With r2SCAN, we obtain for TlLaSe2 (space group R-3m) a volume of the conventional unit cell (hexagonal axes) of 388.8 Å³, a number of atoms in the cell of 12 and a volume per atom of 32.40 Å³.

Calculations on Zn2Hg2SSe3 (space group P3m1) with HISS+SOC yield a cell volume of 197.6 Å³ and a number of formula units Z of 1.